Simulation summary

| Crystal | Space group | Method | Result |
|---|---|---|---|
| ordered Hg0.5Zn0.5Se0.5Te0.5 | R3m | LDA | unit cell volume (hexagonal axes) 326.7 Å³; number of atoms in the cell 12; volume per atom 27.23 Å³ |
| Si2Ge3C3 | R3m | revPBE | unit cell volume (hexagonal axes) 341.4 Å³; number of atoms in the cell 24 |
| Sr2Ni4SnSi | P-3m1 | r²SCAN | volume of the unit cell 159.9 Å³; number of formula units Z 1 |
| LaCuO2 | Pmma | LDA | cell volume V (8 atoms) 121.8 Å³ |
| Ba2SrSb2 | P-3m1 | HSE12 | cell volume (Z = 1) 213.3 Å³ |
| Ca2N | R-3m | rVV10 | conventional cell volume (hexagonal axes, 9 atoms) 214.2 Å³ |
| AgZn2GaO4 | I-42m | r²SCAN | volume of the unit cell (Z = 2) 201.9 Å³; volume per atom 12.62 Å³ |
| VTiSi2C4 | P3m1 | r²SCAN | conventional cell volume (Z = 1) 90.28 Å³; volume per atom 11.29 Å³ |
| Ti2Au2C | R-3m | MACE-MPA-0 (machine-learned potential) | unit-cell volume (hexagonal axes) 225.1 Å³; number of formula units Z 3 |
| Li3PS4 | Pmn21 | PBEsol | unit cell volume 308.5 Å³; number of atoms in the cell 16 |
| Nd28C2O41 | P-1 | r²SCAN | unit-cell volume 1104 Å³; number of formula units Z 1 |
| NaLiMnIBr3 | P1 | r²SCAN | volume of the unit cell 232.6 Å³; number of atoms in the cell 7; volume per atom 33.23 Å³ |